DFT results

[r2SCAN with the coupling to phonons] Mg2Zr4O (C2/m): Sommerfeld coefficient γ (r2SCAN, SOC-corrected where applicable) = 19.24 mJ/(mol K²)
[r2SCAN with the coupling to phonons] orthorhombic TiV2Mo3B4 (Amm2): Sommerfeld coefficient γ (r2SCAN, SOC-corrected where applicable) = 8.23 mJ/(mol K²)